DFT results

At the DFT (r2SCAN) level, Ti₃CrCN (space group Amm2) (spin-parallel state) (remark: doubtful) shows a volume of 12 Å³ per atom.